Calculated properties

formula & space group & theory & remark & result \\
\hline
trirutile-type Li2GeF6 & - & r2SCAN+rVV10 & - & cell volume V (18 atoms) 178.7 Å³ \\
Zr3RhPd2Al3 & P-62m & PET-MAD-S 1.6 (machine-learned potential) & doubtful: it relaxed to a cell whose proportions differ from the given one's by over 8% & cell volume V (Z = 1) 157.7 Å³ \\
TiGeSi & F222 & SevenNet-l3i5 (machine-learned potential) & - & cell volume V 360.9 Å³; number of formula units Z 8 \\
rhombohedral Cd5SeTe4 & R3m & GGA-PBE & - & cell volume V (hexagonal axes) 1047 Å³; number of formula units Z 3 \\
monoclinic Cu24TaP7Se16S16 & Cm & r2SCANh & - & cell volume V (128 atoms) 2422 Å³ \\
gamma TiAl & - & r²SCAN & - & cell volume V 32.10 Å³; number of atoms in the cell 2 \\
cubic CuTeSe & P213 & PET-MAD-S 1.6 (machine-learned potential) & - & cell volume V 262.2 Å³; number of formula units Z 4 \\
tetragonal scheelite BiVO4 & - & r²SCAN & - & cell volume V 305.8 Å³; number of formula units Z 4 \\
tetragonal Cs3Tl2Br5Cl2 & I4/mmm & r2SCAN+rVV10 & - & cell volume V (24 atoms) 927.8 Å³; volume per atom 38.66 Å³ \\
Li2ZrSeO6 & R3 & r²SCAN & - & cell volume V (hexagonal axes) 297.2 Å³; number of formula units Z 3 \\
tetragonal ScTa8 & I4/mmm & HSE06 & - & cell volume V (Z = 2) 336.2 Å³ \\
Nb2Ru3 & I4/mmm & r²SCAN & - & cell volume V (10 atoms) 156.5 Å³; volume per atom 15.65 Å³ \\
monoclinic FeAu3O6 & C2/m & r2SCAN+U & - & cell volume V (Z = 2) 258.8 Å³ \\
wurtzite MgTe & - & sX-LDA & - & cell volume V (4 atoms) 126.6 Å³ \\
La2TaNbO8 & Cm & HSE06 & - & cell volume V 327.2 Å³; number of atoms in the cell 24 \\
orthorhombic ScVCrH7 & Cmcm & r²SCAN & - & cell volume V (40 atoms) 268.0 Å³ \\
orthorhombic InAlPAs & Pmm2 & GGA-PBE & - & cell volume V 297.5 Å³; number of atoms in the cell 12 \\
orthorhombic Rb2K2SeS & Pmn21 & HSE06 & - & cell volume V 416.6 Å³; number of atoms in the cell 12 \\
tetragonal MgZn2Al2 & I4/mmm & PET-MAD-S 1.6 (machine-learned potential) & - & cell volume V 174.8 Å³; number of formula units Z 2; volume per atom 17.48 Å³ \\
orthorhombic Pd14CuSb & Amm2 & r²SCAN & - & cell volume V 481.9 Å³; number of formula units Z 2 \\
BiOI & P4/nmm & GGA-PBE & - & cell volume V 168.9 Å³; number of atoms in the cell 6 \\
trigonal Ga3Al3N5P & P3m1 & PET-MAD-S 1.6 (machine-learned potential) & - & cell volume V (12 atoms) 145.9 Å³; volume per atom 12.15 Å³ \\
tetragonal Ta2Co2Al & P4/mbm & r²SCAN & - & cell volume V (Z = 2) 144.0 Å³ \\
tetragonal V2N & P42/mnm & GFN1-xTB (tight binding) & - & cell volume V 62.76 Å³; number of formula units Z 2; volume per atom 10.46 Å³ \\
H3AsO3 & R3 & r2SCAN+rVV10 & - & cell volume V (hexagonal axes, Z = 3) 233.9 Å³ \\
orthorhombic C3Si5 & Pmm2 & PET-OMat-S (machine-learned potential) & - & cell volume V 104.9 Å³; number of formula units Z 1; volume per atom 13.11 Å³ \\
rhombohedral Ca6Rh & R-3 & r2SCAN+rVV10 & - & cell volume V (hexagonal axes) 787.9 Å³; number of atoms in the cell 21; volume per atom 37.52 Å³ \\
monoclinic K3ErF6 & P21/c & r²SCAN & - & cell volume V 364.6 Å³; number of formula units Z 2 \\
trigonal GaAl2As3 & P3m1 & WC & - & cell volume V 139.6 Å³; number of atoms in the cell 6 \\
wurtzite BeTe & P63mc & MACE-MPA-0 (machine-learned potential) & - & cell volume V 93.49 Å³; number of formula units Z 2; volume per atom 23.37 Å³ \\
tetragonal Fe5GeTe2 & I4/mmm & r2SCAN+rVV10 & - & cell volume V (Z = 2) 273.9 Å³ \\
rhombohedral In & R-3m & SevenNet-l3i5 (machine-learned potential) & doubtful: it relaxed to a cell whose proportions differ from the given one's by over 8% & cell volume V (hexagonal axes) 249.5 Å³; number of atoms in the cell 9 \\